## ordered Hf0.5Ti0.5S2 in P2/m, #10
r2SCAN+rVV10 results
stiffness coefficient c44: 11.8 GPa
stiffness coefficient c55: 11.9 GPa
stiffness coefficient c66: 62.1 GPa
stiffness coefficient c15: 3.3 GPa
stiffness coefficient c25: -3.2 GPa
stiffness coefficient c35: 0.0 GPa